Calculated properties

Task: estimate the rVV10 result for C8H18N4O6 (P21/c).
Answer: unit-cell volume (72 atoms) 586.9 Å³

Task: estimate the r2SCAN+rVV10 result for V5Si (Cmmm).
Answer: volume of the unit cell 155.2 Å³ and number of formula units Z 2

Q: What does PBEsol give for In2AlGa2As4Bi (C2221)?
A: The cell volume V is 1066 Å³, the number of atoms in the cell is 40 and the volume per atom is 26.65 Å³.

Q: What does PBEsol give for CaAu2In2 (I4/mmm)?
A: The unit cell volume is 231.7 Å³ and the number of formula units Z is 2.

Task: estimate the EAM (force field) result for D03 Fe3Co.
Answer: volume of the unit cell 184.9 Å³ and number of atoms in the cell 16

Task: estimate the PET-MAD-S 1.6 (machine-learned potential) result for Li2MgZrSe3S (Pm).
Answer: unit cell volume (Z = 1) 159.3 Å³

Task: estimate the MACE-MPA-0 (machine-learned potential) result for Ag3Cu2AuSn2 (R3m).
Answer: unit cell volume (hexagonal axes) 429.4 Å³ and number of atoms in the cell 24

Q: What does optPBE-vdW give for NiBiIn4 (P4/mmm)?
A: The volume of the unit cell (6 atoms) is 160.9 Å³.

Q: What does r²SCAN give for Ga6S7 (P3m1)?
A: The volume of the unit cell is 285.6 Å³, the number of formula units Z is 1 and the volume per atom is 21.97 Å³.

Q: What does PBE+U give for Eu2RuRhGe2 (Pmc21)?
A: The volume of the unit cell (12 atoms) is 246.0 Å³.

Task: estimate the r²SCAN result for MoB2O6 (P2221).
Answer: unit cell volume (36 atoms) 452.9 Å³

Task: estimate the r²SCAN result for B2O3 (Imm2).
Answer: conventional cell volume 73.60 Å³ and number of atoms in the cell 10

Task: estimate the PBEsol result for NaTl2GaF6 (P-3m1).
Answer: cell volume V 183.3 Å³, number of formula units Z 1 and volume per atom 18.33 Å³

Task: estimate the r2SCANh result for chalcopyrite BeSiAs2 (I-42d).
Answer: cell volume (16 atoms) 301.4 Å³

Q: What does vdW-DF-cx give for Ge5S4Se (R-3m)?
A: The volume of the unit cell (hexagonal axes) is 600.9 Å³, the number of formula units Z is 3 and the volume per atom is 20.03 Å³.

Q: What does r2SCAN+U give for MnFeRhSb2(PO4)6 (R3)?
A: The unit cell volume (hexagonal axes) is 1318 Å³ and the number of formula units Z is 3.

Q: What does r²SCAN give for SrLa2TiO6 (R-3)?
A: The cell volume (hexagonal axes, Z = 3) is 440.2 Å³.

Q: What does HSE06 give for hexagonal Ti3Sn?
A: The volume of the conventional unit cell is 141.0 Å³ and the number of formula units Z is 2.

Task: estimate the r²SCAN result for BaCaPd2O5 (P21/m).
Answer: volume of the unit cell 243.5 Å³ and number of formula units Z 2

Task: estimate the r2SCAN+rVV10 result for In7As5S3 (Cm).
Answer: cell volume 831.9 Å³ and number of formula units Z 2

Task: estimate the PBE result for K2Sn(OH)6 (R-3).
Answer: cell volume (hexagonal axes) 497.7 Å³ and number of atoms in the cell 45

Task: estimate the r2SCAN+rVV10 result for L10 CoPt (P4/mmm).
Answer: volume of the conventional unit cell 26.40 Å³ and number of atoms in the cell 2

Q: What does PBEsol give for CaMgIn (P-62m)?
A: The unit cell volume is 240.1 Å³ and the number of atoms in the cell is 9.

Task: estimate the PBE result for TaCr2MoCN3 (P3m1).
Answer: unit cell volume (8 atoms) 75.23 Å³

Task: estimate the PBEsol result for Y2Ag2ZrTiS8 (C2/m).
Answer: unit-cell volume 614.6 Å³, number of formula units Z 2 and volume per atom 21.95 Å³

Task: estimate the PBE result for Sn3SiGe2C6 (Cm).
Answer: conventional cell volume 336.1 Å³, number of formula units Z 2 and volume per atom 14.01 Å³

Task: estimate the r²SCAN result for ZrTaAs2 (P-6m2).
Answer: unit cell volume 153.3 Å³, number of formula units Z 2 and volume per atom 19.16 Å³

Task: estimate the PBE result for La3B12O2 (I4/mmm).
Answer: cell volume 382.5 Å³ and number of atoms in the cell 34

Task: estimate the SCAN+rVV10 result for UFe3B2 (P6/mmm).
Answer: cell volume V (6 atoms) 61.28 Å³

Task: estimate the PET-MAD-S 1.6 (machine-learned potential) result for ZrTa6W (Pm-3).
Answer: unit cell volume (8 atoms) 147.7 Å³

Q: What does r²SCAN give for Ca2La4Sn2AsN (I4/mmm)?
A: The unit cell volume (Z = 2) is 599.4 Å³.

Q: What does r2SCAN-L give for HfZrWIr (F-43m)?
A: The cell volume is 287.5 Å³, the number of atoms in the cell is 16 and the volume per atom is 17.97 Å³.